First-principles data

DFT (r2SCAN) run on Cu2Ag7 (C2/m, no. 12) finished: volume-normalized absorption cross section of a small nanosphere in water (400–700 nm) = 41 μm²/μm³, volume-normalized absorption cross section of a small nanosphere in water (700–1350 nm) = 0.49 μm²/μm³
DFT (r2SCAN) run on CoRhAl2 (P4/mmm, no. 123) finished: volume-normalized absorption cross section of a small nanosphere in water (400–700 nm) = 18 μm²/μm³, volume-normalized absorption cross section of a small nanosphere in water (700–1350 nm) = 6.7 μm²/μm³
DFT (r2SCAN) run on CaZn12 (I4/mmm, no. 139) finished: volume-normalized absorption cross section of a small nanosphere in water (400–700 nm) = 8.3 μm²/μm³, volume-normalized absorption cross section of a small nanosphere in water (700–1350 nm) = 2.9 μm²/μm³
DFT (r2SCAN) run on Sr3CaRh (C2/m, no. 12) finished: volume-normalized absorption cross section of a small nanosphere in water (400–700 nm) = 40 μm²/μm³, volume-normalized absorption cross section of a small nanosphere in water (700–1350 nm) = 8.6 μm²/μm³
DFT (r2SCAN) run on Y4Rh3Pd (P4/mmm, no. 123) finished: volume-normalized absorption cross section of a small nanosphere in water (400–700 nm) = 24 μm²/μm³, volume-normalized absorption cross section of a small nanosphere in water (700–1350 nm) = 6.1 μm²/μm³
DFT (r2SCAN) run on Pd4Au3Ga2 (C2/m, no. 12) finished: volume-normalized absorption cross section of a small nanosphere in water (400–700 nm) = 24 μm²/μm³, volume-normalized absorption cross section of a small nanosphere in water (700–1350 nm) = 4.7 μm²/μm³
DFT (r2SCAN) run on Mg2Pd3Au4 (C2/m) finished: volume-normalized absorption cross section of a small nanosphere in water (400–700 nm) = 24 μm²/μm³, volume-normalized absorption cross section of a small nanosphere in water (700–1350 nm) = 4.9 μm²/μm³
DFT (r2SCAN) run on Rh4Zn2GaGe (P4/mmm, no. 123) finished: volume-normalized absorption cross section of a small nanosphere in water (400–700 nm) = 15 μm²/μm³, volume-normalized absorption cross section of a small nanosphere in water (700–1350 nm) = 6.0 μm²/μm³
DFT (r2SCAN) run on La3NiAl3Sn2 (P-62m, no. 189) finished: volume-normalized absorption cross section of a small nanosphere in water (400–700 nm) = 12 μm²/μm³, volume-normalized absorption cross section of a small nanosphere in water (700–1350 nm) = 4.2 μm²/μm³
DFT (r2SCAN) run on SrLa3Mg4 (Pmmm, no. 47) finished: volume-normalized absorption cross section of a small nanosphere in water (400–700 nm) = 24 μm²/μm³, volume-normalized absorption cross section of a small nanosphere in water (700–1350 nm) = 5.9 μm²/μm³
DFT (r2SCAN) run on Ru5Ir3 (Pmm2, no. 25) finished: volume-normalized absorption cross section of a small nanosphere in water (400–700 nm) = 5.9 μm²/μm³, volume-normalized absorption cross section of a small nanosphere in water (700–1350 nm) = 2.9 μm²/μm³
DFT (r2SCAN) run on Ca2IrZn3 (R-3m, no. 166) finished: volume-normalized absorption cross section of a small nanosphere in water (400–700 nm) = 22 μm²/μm³, volume-normalized absorption cross section of a small nanosphere in water (700–1350 nm) = 6.0 μm²/μm³
DFT (r2SCAN) run on SrRh2SnBi (P4/nmm, no. 129) finished: volume-normalized absorption cross section of a small nanosphere in water (400–700 nm) = 30 μm²/μm³, volume-normalized absorption cross section of a small nanosphere in water (700–1350 nm) = 6.8 μm²/μm³
DFT (r2SCAN) run on CaMgAuAl (Cmc21) finished: volume-normalized absorption cross section of a small nanosphere in water (400–700 nm) = 18 μm²/μm³, volume-normalized absorption cross section of a small nanosphere in water (700–1350 nm) = 6.6 μm²/μm³
DFT (r2SCAN) run on FeNp2N3 (Immm, no. 71) finished: volume-normalized absorption cross section of a small nanosphere in water (400–700 nm) = 18 μm²/μm³, volume-normalized absorption cross section of a small nanosphere in water (700–1350 nm) = 8.1 μm²/μm³
r2SCAN+U run on Ce2PuO4Te (P4/mmm) finished: volume-normalized absorption cross section of a small nanosphere in water (400–700 nm) = 4.9 μm²/μm³, volume-normalized absorption cross section of a small nanosphere in water (700–1350 nm) = 0.64 μm²/μm³
DFT (r2SCAN) run on Zr2Fe3Sn (P63/mmc, no. 194) finished: volume-normalized absorption cross section of a small nanosphere in water (400–700 nm) = 15 μm²/μm³, volume-normalized absorption cross section of a small nanosphere in water (700–1350 nm) = 3.9 μm²/μm³
DFT (r2SCAN) run on NbPdZn2 (P4/mmm) finished: volume-normalized absorption cross section of a small nanosphere in water (400–700 nm) = 18 μm²/μm³, volume-normalized absorption cross section of a small nanosphere in water (700–1350 nm) = 4.7 μm²/μm³
DFT (r2SCAN) run on LaCu6Ge2 (P4/mmm, no. 123) finished: volume-normalized absorption cross section of a small nanosphere in water (400–700 nm) = 20 μm²/μm³, volume-normalized absorption cross section of a small nanosphere in water (700–1350 nm) = 5.4 μm²/μm³
DFT (r2SCAN) run on Nb4Zn2C (Fd-3m, no. 227) finished: volume-normalized absorption cross section of a small nanosphere in water (400–700 nm) = 12 μm²/μm³, volume-normalized absorption cross section of a small nanosphere in water (700–1350 nm) = 4.1 μm²/μm³
DFT (r2SCAN) run on MgPt5Si (P4/mmm) finished: volume-normalized absorption cross section of a small nanosphere in water (400–700 nm) = 12 μm²/μm³, volume-normalized absorption cross section of a small nanosphere in water (700–1350 nm) = 4.6 μm²/μm³
DFT (r2SCAN) run on CaLaPdAg (F-43m, no. 216) finished: volume-normalized absorption cross section of a small nanosphere in water (400–700 nm) = 25 μm²/μm³, volume-normalized absorption cross section of a small nanosphere in water (700–1350 nm) = 11 μm²/μm³
DFT (r2SCAN) run on ScHfCS (P-3m1, no. 164) finished: volume-normalized absorption cross section of a small nanosphere in water (400–700 nm) = 15 μm²/μm³, volume-normalized absorption cross section of a small nanosphere in water (700–1350 nm) = 9.6 μm²/μm³
DFT (r2SCAN) run on SrNi4P2 (Cmmm, no. 65) finished: volume-normalized absorption cross section of a small nanosphere in water (400–700 nm) = 26 μm²/μm³, volume-normalized absorption cross section of a small nanosphere in water (700–1350 nm) = 7.4 μm²/μm³